Calculated properties

According to LDA, tetragonal LiYS₂ (space group I4₁/amd, no. 141) (ε_biax = +1.6% in the (001) plane, all other strains zero) has a calculated lowest direct bandgap of 1.716 eV. According to LDA, Ruddlesden-Popper Ba2SnO4 (space group I4/mmm) has a calculated lowest direct bandgap of 3.014 eV. At the HISS level, rhombohedral ordered Cd₀.₂₅Hg₀.₂₅Zn₀.₅Se (space group R3m, no. 160) shows a calculated lowest direct bandgap of 1.355 eV. According to HSE06, Mg3Cd2HgSe6 (space group P3m1) (at 4 GPa) has a calculated lowest direct bandgap of 1.811 eV and a reciprocal of the direction-averaged inverse hole effective mass of 0.402 m0.